Within r²SCAN, Mg4Ga2N (I41/amd) is found to have a unit-cell volume of 449.1 Å³ and a number of atoms in the cell of 28.
Within MACE-MPA-0 (machine-learned potential), Li7TaSe6 (R3) is found to have a unit-cell volume (hexagonal axes) of 863.8 Å³ and a number of atoms in the cell of 42.
Within MACE-MPA-0 (machine-learned potential), t-HfO2 is found to have a unit-cell volume of 67.51 Å³ and a number of atoms in the cell of 6.
Within r2SCAN+D3(BJ)-ATM, YScCu (I4mm) is found to have a unit-cell volume of 132.9 Å³ and a number of atoms in the cell of 6.
Within PET-OMAD-S (machine-learned potential), Ta2WMo6 (C2/m) is found to have a unit-cell volume of 284.7 Å³, a number of atoms in the cell of 18 and a volume per atom of 15.82 Å³.
Mn(BH4)2 (I41/acd) was studied in r²SCAN, where its unit-cell volume (Z = 8) equals 714.6 Å³ and its volume per atom equals 8.120 Å³.
Al3B (R-3m) was studied in r²SCAN, where its unit-cell volume (hexagonal axes) equals 323.5 Å³, its number of atoms in the cell equals 24 and its volume per atom equals 13.48 Å³.
HfNbGe2O8 (P-4m2) was studied in MACE-MPA-0 (machine-learned potential), where its unit-cell volume equals 128.7 Å³ and its number of atoms in the cell equals 12.
Within r2SCAN+rVV10, C9H14CuF3O3S (P-1) is found to have a unit-cell volume (62 atoms) of 579.1 Å³.
Within r²SCAN, RbKMn2Cl6 (Cmmm) is found to have a unit-cell volume of 505.8 Å³, a number of formula units Z of 2 and a volume per atom of 25.29 Å³.
SrZnAsF (P4/nmm) was studied in HSE06, where its unit-cell volume (8 atoms) equals 155.5 Å³.
Na14Co2O9 (P-3) was studied in PBE+U, where its unit-cell volume (Z = 1) equals 360.0 Å³.
PrRhGe (Pnma) was studied in r²SCAN, where its unit-cell volume (Z = 4) equals 244.0 Å³ and its volume per atom equals 20.33 Å³.
HfTi2W2N5 (R3m) was studied in r²SCAN, where its unit-cell volume (hexagonal axes, Z = 3) equals 303.8 Å³ and its volume per atom equals 10.13 Å³.
Ir3CuAl3 (Cm) was studied in MACE-MPA-0 (machine-learned potential), where its unit-cell volume (14 atoms) equals 199.4 Å³.
Ni9Ir2Zn (P-3m1) was studied in r²SCAN, where its unit-cell volume (12 atoms) equals 137.6 Å³ and its volume per atom equals 11.47 Å³.
LiHgSn (P63/mmc) was studied in MACE-MPA-0 (machine-learned potential), where its unit-cell volume equals 136.6 Å³ and its number of atoms in the cell equals 6.
Within PBE, normal spinel MgGa2O4 is found to have a unit-cell volume of 614.4 Å³ and a number of atoms in the cell of 56.
Within SevenNet-l3i5 (machine-learned potential), BaPbRhGe2 (I4mm) is found to have a unit-cell volume (Z = 2) of 247.5 Å³.
Within r2SCAN+U+rVV10, Li3Tl3MnCl8 (R-3m) is found to have a unit-cell volume (hexagonal axes, 45 atoms) of 1080 Å³ and a volume per atom of 24.00 Å³.
Ta8Hg (I4/mmm) was studied in HSE06, where its unit-cell volume equals 329.0 Å³ and its number of atoms in the cell equals 18.
Within r2SCAN-L, V2PdC (R3m) is found to have a unit-cell volume (hexagonal axes) of 142.6 Å³, a number of atoms in the cell of 12 and a volume per atom of 11.88 Å³.
Within r2SCAN+U, Fe2BO4 (Fd-3m) is found to have a unit-cell volume of 481.0 Å³ and a number of atoms in the cell of 56.
Within r2SCAN+rVV10, InAl4Sb5 (Imm2) is found to have a unit-cell volume of 603.8 Å³ and a number of formula units Z of 2.